Computed values

Within r²SCAN, As1 B2 In1 Nb4 (P-6m2) is found to have an average Bader charge of Nb of 1.23 e, an average Bader charge of In of -0.54 e, an average Bader charge of B of -1.64 e and an average Bader charge of As of -1.10 e. orthorhombic SiP (Cmc21) was studied in the study of doping limits (r2SCAN+rVV10, against HSE06's band edges), where its E_CBM − E_pin for n-type doping equals -0.49 eV, its p-type Fermi-level pinning energy above the valence-band maximum equals -0.30 eV and its doping limit (lesser of n-type and p-type) equals -0.49 eV. Within r²SCAN, Mo3 Pt1 Ti4 (Pmmm) is found to have a hyperbolic bandwidth of 0.00 eV and an interband ε_2 averaged over 800–2500 nm of 45. CaSn2N2 (R-3m) was studied in r2SCAN+rVV10, where its electron mass m* in the basal (ab) plane equals 0.68 m_e and its electron effective mass along the c axis equals 5.3 m_e. Within r²SCAN, Cr3 Ge1 Ta2 (Cmcm) is found to have a crystallographic density D_x of 11.73 g/cm³, an E_hull (compound itself excluded from the hull) of 77 meV/atom, an E_coh of 5.16 eV per atom and a Fermi-level density of states of 0.36 per eV per atom. Mn1 N3 V2 (Cmcm) was studied in r²SCAN, where its volume equals 8.7 Å³ per atom. Ir3 Mg1 (Imm2) (at p = 3 GPa) was studied in PBEsol, where its minimum optical phonon frequency ω_min at the Γ point (imaginary modes negative) equals 122.9 cm-1. Y1 Zn5 (P6/mmm) was studied in r²SCAN, where its dω/dP of the highest-frequency phonon equals 5.0 cm-1/GPa, its −∂ln ν/∂ln V for the topmost phonon mode equals 1.85, its lowest Grüneisen parameter among modes from 50 cm-1 upward equals 1.1 and its B equals 91 GPa. Bi1 La2 Sb1 Sc2 (100) (I4mm) (thickness t = 4.5 Å) was studied in PBEsol, where its density of states within about 0.2 eV of the Fermi energy equals 1.930 states/eV per atom. Within r²SCAN, Fe1 Ru6 Ta5 (Immm) is found to have a magnetic moment per atom of 0.00 μB/atom. Pt1 Si1 Ti1 (Pnma) was studied in r²SCAN, where its elastic modulus c11 equals 306 GPa, its elastic modulus c12 equals 147 GPa, its elastic modulus c13 equals 129 GPa, its elastic modulus c22 equals 307 GPa, its elastic modulus c23 equals 150 GPa and its elastic modulus c33 equals 381 GPa. Within rVV10, CH4N2Se (Pnma) is found to have a directional harmonic mean hole mass ⟨1/m_h*⟩⁻¹ of 1.076 m_e.